Simulation summary

[DFT-HSE06] Mn2ScInO6 (space group R3): computed band gap = 1.5 eV
[r2SCAN+U] Li2Ni3GaO8 (space group C2/m): computed band gap = 0.5 eV
[r2SCANh] CuMg12BS14 (space group P1): computed band gap = 3.0 eV
[DFT-HSE06] Ce4TiO4S4 (space group C2/m): computed band gap = 0.8 eV
[DFT-HSE06] Na4ZnP6O18·6H2O (space group P-1): computed band gap = 7.2 eV
[DFT-HSE06] TiTa2Te6 (space group C2/m): computed band gap = 0.0 eV
[DFT-r2SCAN] TlBa2Ca3Cu4O11 (space group Pmm2): computed band gap = 0.0 eV
[DFT-HSE06] SrWN3 (space group P1): computed band gap = 2.0 eV
[DFT-HSE06] ordered Hg0.75Zn0.25Cl2 (space group R-3m): computed band gap = 3.4 eV
[r2SCAN+rVV10] Ag2MnAlSe4 (space group I-4): computed band gap = 0.0 eV
[DFT-HSE06] RbKTl2S2 (space group Pm): computed band gap = 2.2 eV
[HSE06+D3(BJ)] VPtSe3Te (space group Cm), +3% biaxial strain in the (100) plane, other dimensions held: computed band gap = 0.0 eV